When CdHfGeO<sub>5</sub> (C2/c) is calculated with r²SCAN, the b-axis electron effective mass is 0.34 m_e, the electron effective mass at 9° from the normal to the bc plane is 0.37 m_e and the effective mass of electrons at an angle of 9° to the crystallographic c axis is 0.47 m_e. We ran HSE06 on an interstitial Cu atom (Cu<sub>i</sub>) in a-Zr<sub>0.1667</sub>Si<sub>0.1667</sub>O<sub>0.6667</sub> (mean over sites) (remark: this method failed its lab check; a learned potential made the glass) and found that its ε(2+/+) − E<sub>v</sub> is 1.90 eV, its E<sub>c</sub> − ε(2+/+) is 3.67 eV, its ε(+/0) − E<sub>v</sub> is 4.85 eV, its donor ionization energy (+/0) is 0.72 eV, its acceptor ionization energy (0/-) is 4.58 eV and its E<sub>c</sub> − ε(0/-) is 0.98 eV.